- TmMg (space group Pm-3m): PBE+D3+U conventional cell volume 55.42 Å³, number of formula units Z 1, volume per atom 27.71 Å³
- ScVZn4 (space group F-43m): r2SCAN conventional cell volume (Z = 4) 367.4 Å³